First-principles data

Q: What does r2SCAN+U+rVV10 give for trigonal ordered MnI₁.₅Br₀.₅ [P3m1]?
A: The Weiss temperature θ_W is 7.1 K.

Task: estimate the r2SCAN+rVV10 result for tetragonal Bi₃InTe₄ [I4/mmm].
Answer: EFG V_zz (In) 1.37 ×10²¹ V/m², asymmetry parameter of the electric field gradient at In 0.00, magnitude of the In quadrupole coupling constant 25.5 MHz and max. NQR freq. (In) 4.25 MHz

Task: estimate the r²SCAN result for tetragonal AgCa₃Pt₂ [P4/mmm].
Answer: density of states at the Fermi level 0.27 per eV per atom

Task: estimate the PET-MAD-S 1.6 (machine-learned potential) result for rhombohedral Se₂Te₅Zn₇ [R3m].
Answer: elastic stiffness constant C44 22.55 GPa, ν (Hill average) 0.284, polycrystalline longitudinal sound velocity 3.880 km/s, transverse sound velocity v_t of the polycrystalline aggregate 2.130 km/s and θ_D from the mean sound velocity 236.1 K

Task: estimate the N12-SX result for monoclinic GeHg₂SiTe₂ [Pm].
Answer: DOS within ~0.4 eV of E_F 0.229 states/eV per atom

Q: What does r2SCAN+SOC give for conduction electrons in tetragonal B₂CRh₂Th [I4/mmm] (remark: The undoped crystal's own electrons and holes change the coefficient by 10 μV/K or more up to 10²¹ per cm³ at 300 K, up to 10²¹ at 600 K and up to 10²¹ at 900 K, and the second set's often at heavier doping and lower temperature too. Those values, of which some even have their sign reversed, hang on the overlap, and on giving electrons and holes the same relaxation time. r2SCAN can close a real gap)?
A: The Seebeck coefficient at 600 K and a carrier concentration of 1e+18 cm⁻³ is -1 μV/K, the Seebeck coefficient at 600 K and a carrier concentration of 1e+19 cm⁻³ is -1 μV/K, the Seebeck coefficient at 600 K and a carrier concentration of 1e+20 cm⁻³ is -1 μV/K and the Seebeck coefficient at 600 K and a carrier concentration of 1e+21 cm⁻³ is -3 μV/K.

Q: What does r²SCAN give for monoclinic LaS₆Y₅ [C2/m]?
A: The perceptual lightness L* is 85, the a* is 1, the yellowness (b*) is 29 and the C*_ab is 29.

Task: estimate the r²SCAN result for Ag5Al4 [I4/mmm].
Answer: density of states at the Fermi level 0.33 per eV per atom

Q: What does r²SCAN give for orthorhombic Ag₃Ca₂Ge [Fmmm]?
A: The plasma frequency is 3.66 eV, the v_F,rms is 5.92 ×10⁵ m/s, the ρλ is 23.8 ×10⁻¹⁶ Ω m², the ω_p,min is 3.47 eV, the largest principal plasma frequency is 3.98 eV and the figure of merit ρλ along the optimal transport axis is 16.8 ×10⁻¹⁶ Ω m².

Q: What does r²SCAN give for Sc2Rh3Ga2 [C2/m]?
A: The reflectance dip wavelength is 390 nm and the reflectivity at the bottom of the spectral dip is 39 %.

Q: What does r²SCAN give for tetragonal Ga₄Ti₂Y [I4/mmm]?
A: The ΔE_f is -0.6 eV per atom.

Task: estimate the r²SCAN result for trigonal P₂Pb₃Se₆ [P-3] (+2% uniaxial strain along [1-100]).
Answer: directional harmonic mean hole mass ⟨1/m_h*⟩⁻¹ 0.323 m₀, energy difference ΔE with respect to the unstrained lattice 0.826 meV atom⁻¹ and applied uniaxial stress (σ > 0 for tension) 0.479 GPa

Q: What does r2SCAN+U give for MgMnInO4 [P4122] (at 600 K)?
A: The median free path of the heat carriers is 42 nm, the median group speed of heat-conducting phonon modes is 3.5 km/s and the median lifetime of heat-carrying phonons is 10 ps.

Task: estimate the HSE06 result for tetragonal GePt₂ [P4/nmm].
Answer: calculated fundamental gap including spin–orbit effects 0.00 eV

Q: What does r2SCAN+rVV10 give for tetragonal AlGaAs₂(001) [zincblende (100)] covered by hexagonal CuAlO₂(10-10)?
A: The interfacial work of separation is 0.586 J/m², the minimum distance across the interface d_min is 2.02 Å and the interface dipole barrier is -0.720 eV.

Task: estimate the r²SCAN result for monoclinic Ca₂HfP₄Zr [P2/m].
Answer: plasma frequency 1.85 eV, v_F,rms 5.15 ×10⁵ m/s, ρλ 76.8 ×10⁻¹⁶ Ω m², ω_p,min 1.62 eV, largest principal plasma frequency 2.04 eV and figure of merit ρλ along the optimal transport axis 63.8 ×10⁻¹⁶ Ω m²

Task: estimate the r²SCAN result for orthorhombic MoN₃Y [Pmc2₁] (at 600 K).
Answer: phonon frequency at which cumulative κ_lat reaches 50% of the total 81 cm-1 and phonon frequency at which cumulative κ_lat reaches 90% of the total 383 cm-1

Q: What does HSE06 give for aluminum-site tantalum (TaAl) in wurtzite AlN [P6₃mc]?
A: The emission FWHM at room temperature for hole capture in charge state +1 is 0.64 eV.

Q: What does r²SCAN give for the (10-11) surface of C40 VSi2 [P6222] (ending in half a plane of Si over Si)?
A: The specific surface energy is 2.1 J/m².

Q: What does r2SCAN+rVV10 with HSE06 band edges give for Hg vacancy in HgCd3Te4 [I-42m]?
A: The FWHM at room temperature of the luminescence from electron capture by a centre of charge -1 is 0.32 eV.

Q: What does r²SCAN give for hexagonal Ca₅Sn₃ [P6₃/mcm]?
A: The absorptive part of the interband relative permittivity at 0.5 eV is 20, the absorptive part of the interband relative permittivity at 0.75 eV is 11, the absorptive part of the interband relative permittivity at 1 eV is 11, the absorptive part of the interband relative permittivity at 1.25 eV is 13, the absorptive part of the interband relative permittivity at 1.5 eV is 11 and the absorptive part of the interband relative permittivity at 2 eV is 16.

Task: estimate the r²SCAN result for monoclinic GeIn₃Na₂ [Cm].
Answer: In-5s N(E_F) per eV per In atom 0.038, In-5p N(E_F) per eV per In atom 0.33, Ge-4s N(E_F) per eV per Ge atom 0.021 and Ge-4p N(E_F) per eV per Ge atom 0.32

Task: estimate the PET-OMat-S+D3(BJ) (machine-learned potential) result for wurtzite ZnS [P63mc] (+4.5% shear strain between [1-100] and [0001]).
Answer: lowest zone-centre optic mode frequency (negative when imaginary) 68.55 cm-1

Task: estimate the r²SCAN result for Pb substituting for In in TiAuIn2 [P4/mmm] (1 in 16).
Answer: substitution energy E_sub 0.7 eV

Task: estimate the HSE06+SOC result for conduction electrons in monoclinic As₄HfPd₄Zr₂ [Pm].
Answer: Seebeck coefficient at room temperature and a carrier concentration of 1e+18 cm⁻³ -4 μV/K, Seebeck coefficient at room temperature and a carrier concentration of 1e+19 cm⁻³ -4 μV/K, Seebeck coefficient at room temperature and a carrier concentration of 1e+20 cm⁻³ -7 μV/K and Seebeck coefficient at room temperature and a carrier concentration of 1e+21 cm⁻³ -14 μV/K

Task: estimate the PBEsol result for orthorhombic Cu₂HgO₄Si [Pmn2₁].
Answer: mean atomic volume 12 Å³/atom

Task: estimate the HSE06 result for tetragonal N₁₁Si₆Sm₃ [P4bm] (remark: 4f levels left out).
Answer: calculated energy band gap 4.2 eV

Q: What does r²SCAN give for Ba2Au4InGe3 [P-4m2]?
A: The NN Au–Ge separation is 2.61 Å, the NN Au–In separation is 2.77 Å and the NN Ba–Au separation is 3.50 Å.

Task: estimate the r2SCAN with HSE06 band edges result for neodymium on the indium site in CrVO4-type InPO4 [Cmcm, no. 63] (under the most favorable growth conditions for the defect).
Answer: formation energy for E_F in the middle of the band gap 1.11 eV

Task: estimate the r2SCAN+SOC result for rhombohedral ordered Bi₂Te₁.₅Se₁.₅ [R3m] (remark: The undoped crystal's own electrons and holes change the coefficient by 10 μV/K or more up to 10¹⁹ per cm³ at 300 K, up to 10²⁰ at 600 K and up to 10²⁰ at 900 K, and the second set's often at heavier doping and lower temperature too. Those values hang on the gap, and on giving electrons and holes the same relaxation time. r2SCAN usually makes a gap too narrow. HSE06 gives these bands a gap of 0.17 eV).
Answer: intrinsic Seebeck coefficient at room temperature with DOS scattering -188 μV/K, intrinsic Seebeck coefficient at 600 K with DOS scattering -158 μV/K and intrinsic Seebeck coefficient at 900 K with DOS scattering -131 μV/K

Task: estimate the r2SCAN+D3(BJ) result for trigonal HfSSe₅Zr₂ [P3m1].
Answer: electron band mass 0.52 m₀

Q: What does r²SCAN give for orthorhombic CaO₃Sn [Cmcm]?
A: The O a-axis RMS displacement at 298 K is 0.071 Å, the O rms displacement from equilibrium along b, ⟨u_b²⟩^(1/2), at 298 K is 0.072 Å and the rms displacement of O along c at 298 K is 0.074 Å.